Computed values

## Au2 Cu1 Ni1 Sn2 (Immm), +0.75% uniaxial strain along [001]
PET-OMat-S (machine-learned potential) results
lowest optical phonon at the zone centre (negative if imaginary): 50.18 cm⁻¹

## Al2 O6 Sc1 Y1 (C2/c)
r2SCAN results
bulk modulus: 148 GPa

## Pt1 Ti2 Zn2 (I4/mmm)
r2SCAN results
remark: metallic, and in good metals electrons carry most of the heat
bulk over shear modulus: 1.72
longitudinal sound speed: 5.14 km/s
transverse sound speed: 2.94 km/s
mean sound speed: 3.27 km/s
Debye temperature: 394 K
minimum lattice thermal conductivity: 1.0 W/(m K)

## double perovskite Ba$_{2}$ErSbO$_{6}$
MACE-MPA-0 (machine-learned potential) results
formation energy: -2.85 eV/atom